Y2MgVO6 (#14) by r2SCAN+U shifted to the HSE06 gap → direct optical absorption onset E_onset at 1 μm⁻¹ 3.07 eV, calculated absorption edge offset above Eg 0.09 eV, direct optical absorption onset E_onset at 10 μm⁻¹ 4.71 eV, direct-transition absorption coefficient α(589 nm) 0.00 per μm, η_max of an ideal 0.5 μm thick solar cell (direct transitions only) 2.1 %
C4H4Cl4O3 (#14) by r2SCAN+rVV10 shifted to the HSE06 gap → direct optical absorption onset E_onset at 1 μm⁻¹ 6.40 eV, calculated absorption edge offset above Eg 0.01 eV, direct optical absorption onset E_onset at 10 μm⁻¹ 7.18 eV, direct-transition absorption coefficient α(589 nm) 0.00 per μm, η_max of an ideal 0.5 μm thick solar cell (direct transitions only) 0.0 %
Ca2HoUO6 (#146) by r2SCAN+U shifted to the HSE06 gap (remark: 4f levels left out) → direct optical absorption onset E_onset at 1 μm⁻¹ 4.29 eV, calculated absorption edge offset above Eg 0.23 eV, direct optical absorption onset E_onset at 10 μm⁻¹ 5.70 eV, direct-transition absorption coefficient α(589 nm) 0.00 per μm, η_max of an ideal 0.5 μm thick solar cell (direct transitions only) 0.0 %
MgS2O7 (#2) by r2SCAN shifted to the HSE06 gap → direct optical absorption onset E_onset at 1 μm⁻¹ 8.87 eV, calculated absorption edge offset above Eg 1.00 eV, direct optical absorption onset E_onset at 10 μm⁻¹ 9.34 eV, direct-transition absorption coefficient α(589 nm) 0.00 per μm, η_max of an ideal 0.5 μm thick solar cell (direct transitions only) 0.0 %
C28H28CuN14 (P-1) by r2SCAN+rVV10 shifted to the HSE06 gap → direct optical absorption onset E_onset at 1 μm⁻¹ 4.89 eV, calculated absorption edge offset above Eg 1.49 eV, direct optical absorption onset E_onset at 10 μm⁻¹ 6.01 eV, direct-transition absorption coefficient α(589 nm) 0.00 per μm, η_max of an ideal 0.5 μm thick solar cell (direct transitions only) 0.1 %
C18H12Lu2O14 (#2) by r2SCAN+rVV10 shifted to the HSE06 gap → direct optical absorption onset E_onset at 1 μm⁻¹ 4.37 eV, calculated absorption edge offset above Eg 0.05 eV, direct optical absorption onset E_onset at 10 μm⁻¹ 4.74 eV, direct-transition absorption coefficient α(589 nm) 0.00 per μm, η_max of an ideal 0.5 μm thick solar cell (direct transitions only) 0.0 %
C7H4O3S (#14) by r2SCAN+rVV10 shifted to the HSE06 gap → direct optical absorption onset E_onset at 1 μm⁻¹ 4.24 eV, calculated absorption edge offset above Eg 0.00 eV, direct optical absorption onset E_onset at 10 μm⁻¹ 4.28 eV, direct-transition absorption coefficient α(589 nm) 0.00 per μm, η_max of an ideal 0.5 μm thick solar cell (direct transitions only) 0.0 %
K2CeYSe4 (#10) by r2SCAN+rVV10 shifted to the HSE06 gap → direct optical absorption onset E_onset at 1 μm⁻¹ 2.95 eV, calculated absorption edge offset above Eg 0.14 eV, direct optical absorption onset E_onset at 10 μm⁻¹ 4.96 eV, direct-transition absorption coefficient α(589 nm) 0.00 per μm, η_max of an ideal 0.5 μm thick solar cell (direct transitions only) 3.4 %
Cs2TlV3F12 (#2) by r2SCAN+U shifted to the HSE06 gap → direct optical absorption onset E_onset at 1 μm⁻¹ 3.28 eV, calculated absorption edge offset above Eg 0.04 eV, direct optical absorption onset E_onset at 10 μm⁻¹ 3.44 eV, direct-transition absorption coefficient α(589 nm) 0.00 per μm, η_max of an ideal 0.5 μm thick solar cell (direct transitions only) 1.8 %
NaCa2ScBr8 (#10) by r2SCAN+rVV10 shifted to the HSE06 gap → direct optical absorption onset E_onset at 1 μm⁻¹ 4.43 eV, calculated absorption edge offset above Eg 0.07 eV, direct optical absorption onset E_onset at 10 μm⁻¹ 4.55 eV, direct-transition absorption coefficient α(589 nm) 0.00 per μm, η_max of an ideal 0.5 μm thick solar cell (direct transitions only) 0.0 %
Tl2SnAs2O6 (P-3m1) by r2SCAN+rVV10 shifted to the HSE06 gap → direct optical absorption onset E_onset at 1 μm⁻¹ 3.44 eV, calculated absorption edge offset above Eg 0.05 eV, direct optical absorption onset E_onset at 10 μm⁻¹ 4.07 eV, direct-transition absorption coefficient α(589 nm) 0.00 per μm, η_max of an ideal 0.5 μm thick solar cell (direct transitions only) 1.5 %
Ni2Mn3O8 (#12) by r2SCAN+U shifted to the HSE06 gap → direct optical absorption onset E_onset at 1 μm⁻¹ 3.11 eV, calculated absorption edge offset above Eg 0.26 eV, direct optical absorption onset E_onset at 10 μm⁻¹ 3.36 eV, direct-transition absorption coefficient α(589 nm) 0.00 per μm, η_max of an ideal 0.5 μm thick solar cell (direct transitions only) 3.1 %
C10H20CdN10O10 (#2) by r2SCAN+rVV10 shifted to the HSE06 gap → direct optical absorption onset E_onset at 1 μm⁻¹ 4.46 eV, calculated absorption edge offset above Eg 0.04 eV, direct optical absorption onset E_onset at 10 μm⁻¹ 4.61 eV, direct-transition absorption coefficient α(589 nm) 0.00 per μm, η_max of an ideal 0.5 μm thick solar cell (direct transitions only) 0.0 %
BaSr2CoF8 (#10) by r2SCAN+U shifted to the HSE06 gap → direct optical absorption onset E_onset at 1 μm⁻¹ 6.27 eV, calculated absorption edge offset above Eg 0.73 eV, direct optical absorption onset E_onset at 10 μm⁻¹ 8.00 eV, direct-transition absorption coefficient α(589 nm) 0.00 per μm, η_max of an ideal 0.5 μm thick solar cell (direct transitions only) 0.0 %
Li4PbSnO6 (#5) by r2SCAN shifted to the HSE06 gap → direct optical absorption onset E_onset at 1 μm⁻¹ 3.95 eV, calculated absorption edge offset above Eg 0.28 eV, direct optical absorption onset E_onset at 10 μm⁻¹ 4.43 eV, direct-transition absorption coefficient α(589 nm) 0.00 per μm, η_max of an ideal 0.5 μm thick solar cell (direct transitions only) 0.1 %
KTlSn2Br6 (#146) by r2SCAN+rVV10 shifted to the HSE06 gap → direct optical absorption onset E_onset at 1 μm⁻¹ 3.25 eV, calculated absorption edge offset above Eg 0.02 eV, direct optical absorption onset E_onset at 10 μm⁻¹ 3.46 eV, direct-transition absorption coefficient α(589 nm) 0.00 per μm, η_max of an ideal 0.5 μm thick solar cell (direct transitions only) 2.5 %
Ca3In2Br8 (#12) by r2SCAN+rVV10 shifted to the HSE06 gap → direct optical absorption onset E_onset at 1 μm⁻¹ 4.29 eV, calculated absorption edge offset above Eg 0.06 eV, direct optical absorption onset E_onset at 10 μm⁻¹ 4.45 eV, direct-transition absorption coefficient α(589 nm) 0.00 per μm, η_max of an ideal 0.5 μm thick solar cell (direct transitions only) 0.0 %
RbNaHfBr6 (#163) by r2SCAN+rVV10 shifted to the HSE06 gap → direct optical absorption onset E_onset at 1 μm⁻¹ 4.74 eV, calculated absorption edge offset above Eg 0.04 eV, direct optical absorption onset E_onset at 10 μm⁻¹ 4.82 eV, direct-transition absorption coefficient α(589 nm) 0.00 per μm, η_max of an ideal 0.5 μm thick solar cell (direct transitions only) 0.0 %
KNa2AsBr6 (R3) by r2SCAN+rVV10 shifted to the HSE06 gap → direct optical absorption onset E_onset at 1 μm⁻¹ 4.09 eV, calculated absorption edge offset above Eg 0.02 eV, direct optical absorption onset E_onset at 10 μm⁻¹ 4.09 eV, direct-transition absorption coefficient α(589 nm) 0.00 per μm, η_max of an ideal 0.5 μm thick solar cell (direct transitions only) 0.0 %
Sr2ScO3I (P4/nmm) by r2SCAN+rVV10 shifted to the HSE06 gap → direct optical absorption onset E_onset at 1 μm⁻¹ 5.33 eV, calculated absorption edge offset above Eg 0.35 eV, direct optical absorption onset E_onset at 10 μm⁻¹ 6.01 eV, direct-transition absorption coefficient α(589 nm) 0.00 per μm, η_max of an ideal 0.5 μm thick solar cell (direct transitions only) 0.0 %
RaAl(BO3)F2 (P-62c) by r2SCAN shifted to the HSE06 gap → direct optical absorption onset E_onset at 1 μm⁻¹ 8.43 eV, calculated absorption edge offset above Eg 0.70 eV, direct optical absorption onset E_onset at 10 μm⁻¹ 9.30 eV, direct-transition absorption coefficient α(589 nm) 0.00 per μm, η_max of an ideal 0.5 μm thick solar cell (direct transitions only) 0.0 %
C15H16N4O (#2) by r2SCAN+rVV10 shifted to the HSE06 gap → direct optical absorption onset E_onset at 1 μm⁻¹ 4.06 eV, calculated absorption edge offset above Eg 0.00 eV, direct optical absorption onset E_onset at 10 μm⁻¹ 4.11 eV, direct-transition absorption coefficient α(589 nm) 0.00 per μm, η_max of an ideal 0.5 μm thick solar cell (direct transitions only) 0.0 %
Rb2SiOSe2 (#12) by r2SCAN+rVV10 shifted to the HSE06 gap → direct optical absorption onset E_onset at 1 μm⁻¹ 4.07 eV, calculated absorption edge offset above Eg 0.26 eV, direct optical absorption onset E_onset at 10 μm⁻¹ 4.67 eV, direct-transition absorption coefficient α(589 nm) 0.00 per μm, η_max of an ideal 0.5 μm thick solar cell (direct transitions only) 0.0 %
Ca3Fe2W2O12 (#160) by r2SCAN+U shifted to the HSE06 gap → direct optical absorption onset E_onset at 1 μm⁻¹ 3.05 eV, calculated absorption edge offset above Eg 0.08 eV, direct optical absorption onset E_onset at 10 μm⁻¹ 3.86 eV, direct-transition absorption coefficient α(589 nm) 0.00 per μm, η_max of an ideal 0.5 μm thick solar cell (direct transitions only) 3.1 %